DFT results

DFT (r2SCAN) gives KZnSn (P4/nmm) a magnetic moment of 0.00 μB per atom.
DFT (PBE) predicts that Sr2LaVO6 (Cmc21) has a magnetic moment of 0.00 μB per atom.